| Crystal | Symmetry | Case | Theory | Electronic heat capacity coefficient γ [mJ/(mol K²)] |
|---|---|---|---|---|
| CoRh3S8 | R-3m | - | PBEsol+DMFT | 22.79 |
| monoclinic ZrVC | #12 | - | PBEsol+DMFT | 6.315 |
| trigonal Al2CuGeO5 | #156 | - | PBEsol+DMFT | 9.603 |
| L12 TiAl3 | #221 | -0.75% biaxial strain in the (001) plane | PBEsol+DMFT | 5.804 |
| Ti3AuN | Pm-3m | +1% biaxial strain in the (001) plane | PBEsol+DMFT | 20.405 |
| monoclinic Hf2Ti4NiSb | #6 | +1.6% biaxial strain in the (100) plane, other dimensions held | PBEsol+DMFT | 17.856 |
| hexagonal TiAuAl | #187 | - | PBEsol+DMFT | 7.974 |
| Ti2RhSi2 | P4/mbm | - | PBEsol+DMFT | 9.040 |
| tetragonal Rh2ZnGe | #123 | - | PBEsol+DMFT | 3.816 |
| CrNi5 | P4/mmm | (110) surface, 3.5 Å film | PBEsol+DMFT | 120.72 |
| triclinic TiRhPtCu | #2 | - | PBEsol+DMFT | 1.960 |
| Lu3CoNi2 | P4/mmm | - | PBEsol+DMFT | 15.024 |
| tetragonal RhPd | #141 | +3% uniaxial strain along [001], other dimensions held | PBEsol+DMFT | 11.692 |
| orthorhombic Co2S | #63 | - | PBEsol+DMFT | 8.961 |
| orthorhombic BaRh2Sn | #59 | - | PBEsol+DMFT | 7.024 |
| tetragonal Ti2IrPtNi2Ga2 | #115 | - | PBEsol+DMFT | 21.744 |